formula, symmetry, theory, remark, Pugh's ratio B/G, compressional wave velocity [km s⁻¹], shear-wave speed cs [km s⁻¹], Debye sound velocity vD [km s⁻¹], Debye temp. [K], minimum lattice thermal conductivity [W m⁻¹ K⁻¹]
LuBiO3, "R3c, #161", r²SCAN, -, 1.91, 3.26, 1.81, 2.02, 243, 0.62
Rh4CuGa3, "R-3m, #166", r²SCAN, "metallic, and in good metals electrons carry most of the heat", 2.43, 5.56, 2.86, 3.21, 403, 1.1
Sc3Pd2In4, P-6, r²SCAN, "metallic, and in good metals electrons carry most of the heat", 1.81, 4.68, 2.64, 2.94, 320, 0.74
Mg4Rh3Zn, "I4/mmm, #139", r²SCAN, "metallic, and in good metals electrons carry most of the heat", 1.94, 5.34, 2.95, 3.29, 396, 1.0